Calculated properties

Within DFT (r2SCAN), Ir2 Mg1 Si1 (Cmcm) is found to have a Drude plasma energy ħΩ_p of 5.22 eV, a root-mean-square Fermi velocity of 4.85 ×10⁵ m/s, a ρ0 × λ of 10.7 ×10⁻¹⁶ Ω m², a minimum plasma frequency of 2.77 eV, a largest principal plasma frequency of 6.76 eV and a ρλ along the most favorable axis of 7.29 ×10⁻¹⁶ Ω m².
Ba2Pd3AuIn4 (P-4m2) was studied in DFT (r2SCAN), where its Drude plasma energy ħΩ_p equals 3.95 eV, its root-mean-square Fermi velocity equals 5.31 ×10⁵ m/s, its ρ0 × λ equals 18.1 ×10⁻¹⁶ Ω m², its minimum plasma frequency equals 3.30 eV, its largest principal plasma frequency equals 4.24 eV and its ρλ along the most favorable axis equals 15.2 ×10⁻¹⁶ Ω m².
Zr3NiS (Pnma) was studied in DFT (r2SCAN), where its Drude plasma energy ħΩ_p equals 2.65 eV, its root-mean-square Fermi velocity equals 2.60 ×10⁵ m/s, its ρ0 × λ equals 19.1 ×10⁻¹⁶ Ω m², its minimum plasma frequency equals 1.51 eV, its largest principal plasma frequency equals 3.72 eV and its ρλ along the most favorable axis equals 10.4 ×10⁻¹⁶ Ω m².
Within DFT (r2SCAN), Pd2 Sc1 Zn10 (Fmmm) is found to have a Drude plasma energy ħΩ_p of 5.37 eV, a root-mean-square Fermi velocity of 6.49 ×10⁵ m/s, a ρ0 × λ of 12.0 ×10⁻¹⁶ Ω m², a minimum plasma frequency of 5.26 eV, a largest principal plasma frequency of 5.43 eV and a ρλ along the most favorable axis of 11.0 ×10⁻¹⁶ Ω m².
Gd3 Hg1 In2 Mg3 (P-62m) was studied in DFT (r2SCAN), where its Drude plasma energy ħΩ_p equals 1.86 eV, its root-mean-square Fermi velocity equals 2.88 ×10⁵ m/s, its ρ0 × λ equals 44.8 ×10⁻¹⁶ Ω m², its minimum plasma frequency equals 1.19 eV, its largest principal plasma frequency equals 2.74 eV and its ρλ along the most favorable axis equals 21.7 ×10⁻¹⁶ Ω m².
Within r²SCAN+rVV10, S1 Se2 Tl3 (Immm) is found to have a Drude plasma energy ħΩ_p of 5.19 eV, a root-mean-square Fermi velocity of 8.34 ×10⁵ m/s, a ρ0 × λ of 16.1 ×10⁻¹⁶ Ω m², a minimum plasma frequency of 3.83 eV, a largest principal plasma frequency of 5.79 eV and a ρλ along the most favorable axis of 13.1 ×10⁻¹⁶ Ω m².
Co1 Fe1 Nb4 (I422) was studied in DFT (r2SCAN), where its Drude plasma energy ħΩ_p equals 2.49 eV, its root-mean-square Fermi velocity equals 2.12 ×10⁵ m/s, its ρ0 × λ equals 20.0 ×10⁻¹⁶ Ω m², its minimum plasma frequency equals 2.45 eV, its largest principal plasma frequency equals 2.51 eV and its ρλ along the most favorable axis equals 19.6 ×10⁻¹⁶ Ω m².
Within DFT (r2SCAN), P5 Sc4 Zr1 (Immm) is found to have a Drude plasma energy ħΩ_p of 3.48 eV, a root-mean-square Fermi velocity of 6.79 ×10⁵ m/s, a ρ0 × λ of 28.5 ×10⁻¹⁶ Ω m², a minimum plasma frequency of 2.79 eV, a largest principal plasma frequency of 3.86 eV and a ρλ along the most favorable axis of 24.2 ×10⁻¹⁶ Ω m².
VPd8Pt2 (C2/m) was studied in DFT (r2SCAN), where its Drude plasma energy ħΩ_p equals 3.61 eV, its root-mean-square Fermi velocity equals 2.75 ×10⁵ m/s, its ρ0 × λ equals 12.3 ×10⁻¹⁶ Ω m², its minimum plasma frequency equals 3.52 eV, its largest principal plasma frequency equals 3.73 eV and its ρλ along the most favorable axis equals 11.1 ×10⁻¹⁶ Ω m².
Al1 Cu4 Ga3 La2 (P-4m2) was studied in DFT (r2SCAN), where its Drude plasma energy ħΩ_p equals 4.73 eV, its root-mean-square Fermi velocity equals 5.18 ×10⁵ m/s, its ρ0 × λ equals 12.4 ×10⁻¹⁶ Ω m², its minimum plasma frequency equals 3.99 eV, its largest principal plasma frequency equals 5.06 eV and its ρλ along the most favorable axis equals 10.7 ×10⁻¹⁶ Ω m².
Within DFT (r2SCAN), Ca3 Pt4 Si2 (C2/m) is found to have a Drude plasma energy ħΩ_p of 3.88 eV, a root-mean-square Fermi velocity of 4.83 ×10⁵ m/s, a ρ0 × λ of 18.0 ×10⁻¹⁶ Ω m², a minimum plasma frequency of 2.04 eV, a largest principal plasma frequency of 5.00 eV and a ρλ along the most favorable axis of 11.2 ×10⁻¹⁶ Ω m².
Within DFT (r2SCAN), CuPdS2 (Pmna) is found to have a Drude plasma energy ħΩ_p of 2.91 eV, a root-mean-square Fermi velocity of 4.56 ×10⁵ m/s, a ρ0 × λ of 27.3 ×10⁻¹⁶ Ω m², a minimum plasma frequency of 2.37 eV, a largest principal plasma frequency of 3.37 eV and a ρλ along the most favorable axis of 21.0 ×10⁻¹⁶ Ω m².